Calculated properties

Sc4SnSb3 (Pm-3m, no. 221) (gap: HSE06, wavelength: 200, period: 100, width: 30, height: 150) was studied in Meep, on r²SCAN, where its wire-grid extinction ratio (ER) at λ = 200 nm equals 20.1 dB and its wire-grid polarizer transmittance at 200 nm equals 32 %.